{"compound": "TaPt2", "space_group": "I4/mmm", "method": "DFT (PBEsol)", "unit-cell volume (Z = 2) [Å³]": 95.54}
{"compound": "CuAu-type GaCuS2", "method": "r2SCAN meta-GGA", "unit-cell volume [Å³]": 74.23, "number of atoms in the cell": 4}
{"compound": "MgCd2SSe2", "space_group": "P-3m1", "method": "r2SCAN meta-GGA", "unit-cell volume [Å³]": 127.7, "number of formula units Z": 1, "volume per atom [Å³]": 21.29}
{"compound": "NbTaHfN3", "space_group": "#107", "method": "r2SCAN meta-GGA", "unit-cell volume (Z = 2) [Å³]": 133.1}
{"compound": "V8Lu3SiO24", "space_group": "#1", "method": "HSE06 hybrid DFT", "unit-cell volume (36 atoms) [Å³]": 411.8}
{"compound": "Au5Sn", "space_group": "C2", "method": "mBEEF", "unit-cell volume (Z = 2) [Å³]": 213.3}
{"compound": "Ga4In4S3Se5", "space_group": "#156", "method": "DFT-LDA", "unit-cell volume (16 atoms) [Å³]": 397.4}
{"compound": "HfBa2Se4", "space_group": "#139", "method": "HSE06 hybrid DFT", "unit-cell volume (Z = 2) [Å³]": 436.7}